Calculated properties

* Pt8Hf (I4/mmm, no. 139): GFN1-xTB (tight binding) (remark: without LO-TO splitting) top zone-centre optical mode 127 cm-1
* Cu2La4O (I4/mmm, no. 139): MACE-MPA-0 (machine-learned potential) (remark: without LO-TO splitting) top zone-centre optical mode 241 cm-1
* Pb4H6Cl10Si4 (P-1), at 1.5 GPa: r2SCAN+D3(BJ) (remark: without LO-TO splitting) top zone-centre optical mode 1845 cm-1
* ZrFe2Sn (Fm-3m): r2SCAN (remark: without LO-TO splitting) top zone-centre optical mode 250 cm-1
* Ti5Cu6W (Cmmm, no. 65): PBEsol (remark: without LO-TO splitting) top zone-centre optical mode 313 cm-1
* Os2Ge3 (P-4c2): r2SCAN (remark: without LO-TO splitting) top zone-centre optical mode 332 cm-1
* MgCd4O5 (I4/mmm): PBEsol (remark: without LO-TO splitting) top zone-centre optical mode 536 cm-1
* Pt3Zn3Rh2 (C222, no. 21): PET-OMAD-S (machine-learned potential) (remark: without LO-TO splitting) top zone-centre optical mode 219 cm-1
* Sc2CaO4 (Fd-3m, no. 227): r2SCAN (remark: without LO-TO splitting) top zone-centre optical mode 637 cm-1
* Ta2NbC2 (R-3m, no. 166), same cell size and shape as NbV2C2: HSE06 (remark: without LO-TO splitting) top zone-centre optical mode 808 cm-1
* AlZnIrTi (F-43m, no. 216): rVV10 (remark: without LO-TO splitting) top zone-centre optical mode 277 cm-1
* Sc3BiSeTe5 (Cm), +1% biaxial strain in the (100) plane: r2SCAN+rVV10 (remark: without LO-TO splitting) top zone-centre optical mode 254 cm-1
* RuNaF6 (R-3, no. 148), +1% biaxial strain parallel to (0001), zero out-of-plane strain: PET-OMat-S (machine-learned potential) (remark: doubtful: it relaxed to a cell whose proportions differ from the given one's by over 8%; without LO-TO splitting) top zone-centre optical mode 633 cm-1
* Sc2CrS4 (C2/m): r2SCAN (remark: without LO-TO splitting) top zone-centre optical mode 343 cm-1
* Sr8Sb4OF2 (I4/mmm): r2SCAN+rVV10 (remark: has imaginary modes; without LO-TO splitting) top zone-centre optical mode 323 cm-1
* Ga2PbIr2 (P63/mmc, no. 194): PBEsol (remark: without LO-TO splitting) top zone-centre optical mode 211 cm-1